Computed values

formula, symmetry, functional, remark, result
Ho3Ni6Al2, Im-3m, DFT-r2SCAN, 4f moments left out, total spin moment per formula unit 0.00 μB
Li5Cu2Si2, P-3m1, r2SCAN+rVV10, -, magnetic moment 0.00 μB/formula unit